Rb6BaI8 [Fm-3m] / r2SCAN+rVV10 / rubidium 4p occupation number per atom: 6.0 / occupied Rb 4p band center relative to the valence band maximum: -9.36 eV / barium 5p occupation number per atom: 6.0 / occupied Ba 5p band center relative to the valence band maximum: -11.63 eV / iodine 5p occupation number per atom: 5.8 / occupied I 5p band center relative to the valence band maximum: -0.47 eV
Mn2VAl [Fm-3m] / r²SCAN / manganese 3d occupation number per atom: 5.7 / barycentre of the filled part of the Mn 3d band referenced to the Fermi energy: -2.73 eV / vanadium 3d occupation number per atom: 3.9 / barycentre of the filled part of the V 3d band referenced to the Fermi energy: -2.00 eV / aluminum 3p occupation number per atom: 2.8 / barycentre of the filled part of the Al 3p band referenced to the Fermi energy: -3.18 eV
FrAm2Ta3O10 [P4/mmm] / r²SCAN / americium 6d occupation number per atom: 0.9 / barycentre of the filled part of the Am 6d band referenced to the Fermi energy: -6.07 eV / americium 5f occupation number per atom: 6.8 / barycentre of the filled part of the Am 5f band referenced to the Fermi energy: -0.27 eV / tantalum 5d occupation number per atom: 2.4 / barycentre of the filled part of the Ta 5d band referenced to the Fermi energy: -6.72 eV
Sc4NiCu2Ag [R-3m] / r²SCAN / silver 4d occupation number per atom: 9.7 / barycentre of the filled part of the Ag 4d band referenced to the Fermi energy: -5.59 eV
TiNbMoGa [P4mm] / r²SCAN / gallium 4s occupation number per atom: 1.1 / barycentre of the filled part of the Ga 4s band referenced to the Fermi energy: -7.03 eV / gallium 4p occupation number per atom: 2.4 / barycentre of the filled part of the Ga 4p band referenced to the Fermi energy: -2.78 eV
SrPdAuSn2 [P4/nmm] / r²SCAN / tin 5p occupation number per atom: 3.0 / barycentre of the filled part of the Sn 5p band referenced to the Fermi energy: -2.80 eV
Li2LaAlO4 [I-42m] / r²SCAN / lanthanum 5d occupation number per atom: 1.2 / occupied La 5d band center relative to the valence band maximum: -2.10 eV / lanthanum 4f occupation number per atom: 0.2 / occupied La 4f band center relative to the valence band maximum: -1.32 eV / aluminum 3p occupation number per atom: 0.7 / occupied Al 3p band center relative to the valence band maximum: -2.57 eV
La2Co3Ga [Fmmm] / r²SCAN / gallium 4s occupation number per atom: 1.3 / barycentre of the filled part of the Ga 4s band referenced to the Fermi energy: -6.47 eV / gallium 4p occupation number per atom: 2.3 / barycentre of the filled part of the Ga 4p band referenced to the Fermi energy: -2.20 eV
Ca6In2O [Fm-3m] / r²SCAN / indium 5s occupation number per atom: 1.6 / barycentre of the filled part of the In 5s band referenced to the Fermi energy: -5.10 eV / indium 5p occupation number per atom: 3.8 / barycentre of the filled part of the In 5p band referenced to the Fermi energy: -1.03 eV / oxygen 2p occupation number per atom: 5.4 / barycentre of the filled part of the O 2p band referenced to the Fermi energy: -5.29 eV
ScRuP [P-62m] / r²SCAN / scandium 3d occupation number per atom: 1.9 / barycentre of the filled part of the Sc 3d band referenced to the Fermi energy: -2.98 eV / ruthenium 4d occupation number per atom: 7.4 / barycentre of the filled part of the Ru 4d band referenced to the Fermi energy: -2.82 eV / phosphorus 3p occupation number per atom: 3.7 / barycentre of the filled part of the P 3p band referenced to the Fermi energy: -4.74 eV
YRhAu2 [I4/mmm] / r²SCAN / yttrium 4d occupation number per atom: 2.2 / barycentre of the filled part of the Y 4d band referenced to the Fermi energy: -2.84 eV / rhodium 4d occupation number per atom: 8.6 / barycentre of the filled part of the Rh 4d band referenced to the Fermi energy: -1.56 eV / gold 5d occupation number per atom: 9.6 / barycentre of the filled part of the Au 5d band referenced to the Fermi energy: -4.56 eV
Cs2CeBr2Cl4 [I4/mmm] / r2SCAN+rVV10 / cesium 5p occupation number per atom: 6.0 / occupied Cs 5p band center relative to the valence band maximum: -6.20 eV / cerium 5d occupation number per atom: 2.1 / cerium 4f occupation number per atom: 1.0 / occupied Ce 4f band center relative to the valence band maximum: -0.77 eV / bromine 4p occupation number per atom: 5.4